1. Co2YLaGe2C (Cm): r²SCAN elastic stiffness constant C11 204 GPa, elastic stiffness constant C12 43.4 GPa, elastic stiffness constant C13 45.5 GPa, elastic stiffness constant C22 205 GPa, elastic stiffness constant C23 88.7 GPa, elastic stiffness constant C33 152 GPa
2. RhPtCuAl6 (P4mm): PBEsol+DMFT largest persistent d-electron local moment in the paramagnet 0.040 Bohr magnetons, maximum instantaneous local moment of a d shell 1.073 Bohr magnetons, quasi-particle mass in units of the bare band mass 1.012
3. theta-alumina, ε_[100] = +0.8%, uniaxial: PBEsol strain energy Es 0.300 meV atom⁻¹, longitudinal stress in uniaxial tension (+) or compression (−) 1.500 GPa
4. AgAuTe2 (silver gold telluride) (Immm): r²SCAN+rVV10 interband contribution to ε2 at 0.5 eV 23, interband contribution to ε2 at 0.75 eV 16, interband contribution to ε2 at 1 eV 24, interband contribution to ε2 at 1.25 eV 19, interband contribution to ε2 at 1.5 eV 19, interband contribution to ε2 at 2 eV 14
5. AlGa5N2P4 (P3m1), under biaxial strain of +1.6% in the (11-20) plane: r²SCAN lowest q = 0 optical phonon frequency ν_opt (minus sign if imaginary) 53.12 cm-1
6. TlInS2-II (R-3m): WC (remark: doubtful: it includes the strain energy of another functional's geometry) formation energy from the elements -0.5 eV per atom
7. PbK2Cl2F2 (I4/mmm): r²SCAN+rVV10 energy spacing of the two uppermost valence bands 1.99 eV
8. Y4TeS2 (R-3m): r²SCAN+rVV10 unscreened plasma energy of the conduction electrons 1.66 eV, smallest eigenvalue of the unscreened plasma frequency tensor 1.06 eV, lowest plasmon energy 16.11 eV, Q_LSP (−ε′/ε″) at 633 nm 0.12, solar absorptivity of the opaque material 50 %, luminous transmittance of a 10 nm thick film 44 %
9. R-3m Ba2NF(10-14) on Pnma Nd2S3(100): r²SCAN+rVV10 ideal work of separation (W_sep) 1.12 J m⁻², shortest nearest-neighbor distance across the interface 2.23 angstrom, interface dipole Δ -2.65 eV
10. Ca2ZrS4 (calcium zirconium sulfide) (Pbam): r²SCAN+rVV10 shear modulus 34 GPa, Young's modulus E 86 GPa
11. SrCaSi2P4 (I-4): r²SCAN Fröhlich coupling constant α for holes 0.926, h⁺ polaron binding energy 25 meV, hole polaron effective mass 0.54 m_e, effective LO phonon energy ħω_LO 26 meV
12. calcium gallate (Ama2): r²SCAN electron occupation of the 4s subshell per gallium atom 0.5, Ga 4s-band center vs. VBM (occupied states) -5.31 eV, electron occupation of the 4p subshell per gallium atom 0.8, Ga 4p-band center vs. VBM (occupied states) -3.08 eV, electron occupation of the 2p subshell per oxygen atom 5.1, O 2p-band center vs. VBM (occupied states) -2.01 eV
13. C22H24O4S2 (P-1): HSE06 theoretical Eg^dir 3.40 eV, theoretical Eg (with SOC) 3.29 eV
14. Sn3GeTe4 (R3m), (11-20) surface, half a layer of Sn2Te2 termination above SnGeTe2, from the bulk band edges: r²SCAN+rVV10 CBM depth below vacuum 3.9 eV
15. KBiMgI6 (potassium bismuth magnesium iodide) (P312): r²SCAN+rVV10 nearest-neighbour bond length d(Mg–I) 2.93 angstrom, nearest-neighbour bond length d(Bi–I) 3.08 angstrom, nearest-neighbour bond length d(K–I) 3.44 angstrom
16. ZrTi2Fe3 intermetallic (P4/mmm): r²SCAN nearest-neighbour bond length d(Ti–Fe) 2.60 angstrom, nearest-neighbour bond length d(Zr–Fe) 2.77 angstrom